Calculated properties

HSE06 gives Ge1 V1 Zn1 (space group P4/nmm) a cell volume V (Z = 2) of 89.54 Å³.

r2SCAN predicts that C3 O1 Ti4 (space group R-3m) has a conventional cell volume (hexagonal axes) of 242.6 Å³ and a number of formula units Z of 3.

r2SCAN gives Cd6 S1 Te5 (space group C222) a volume of the conventional unit cell (Z = 2) of 801.7 Å³ and a volume per atom of 33.40 Å³.

r2SCAN gives Rh3 Sb1 Zn2 (space group P-3m1) a volume of the unit cell of 87.05 Å³ and a number of formula units Z of 1.

PET-MAD-S 1.6 (machine-learned potential) predicts that rubidium bromide (space group P6_3/mmc) has a volume of the unit cell of 166.2 Å³ and a number of formula units Z of 2.

MACE-MPA-0 (machine-learned potential) gives Au6 Mg1 Pt1 (space group I4/mmm) a unit cell volume of 281.3 Å³ and a number of atoms in the cell of 16.

MACE-MPA-0 (machine-learned potential) gives BaScSn (space group P4/nmm) a conventional cell volume of 208.7 Å³ and a number of atoms in the cell of 6.

r2SCAN gives Li2 Pb1 Sn3 Te6 (space group C2/m) a unit cell volume (Z = 2) of 716.7 Å³.

r2SCAN gives Ag1 As1 O3 (space group P-1) a conventional cell volume (30 atoms) of 436.8 Å³.

r2SCAN+rVV10 gives Br2 I1 Tl1 (space group R-3m) a volume of the unit cell (hexagonal axes) of 532.6 Å³ and a number of atoms in the cell of 12.

PBEsol predicts that In3 O1 (space group R-3c) has a conventional cell volume (hexagonal axes) of 480.3 Å³ and a number of formula units Z of 6.

HSEsol gives Be1 Mg1 Te4 Zn2 (space group P-42m) a conventional cell volume (Z = 1) of 220.4 Å³.

MACE-MPA-0 (machine-learned potential) gives hexagonal nickel selenide a unit-cell volume (4 atoms) of 62.36 Å³.

SevenNet-0+D3(BJ) (machine-learned potential) predicts that Ge1 N4 Si2 (space group Pm) has a volume of the unit cell (Z = 2) of 154.9 Å³ and a volume per atom of 11.06 Å³.

MACE-MPA-0+D3(BJ) (machine-learned potential) gives HfTiSn2S8 (space group C2/m) a unit cell volume of 525.4 Å³, a number of formula units Z of 2 and a volume per atom of 21.89 Å³.

HSE06 predicts that Ga1 Ni1 Sc2 (space group P4/mmm) has a cell volume V of 69.13 Å³, a number of atoms in the cell of 4 and a volume per atom of 17.28 Å³.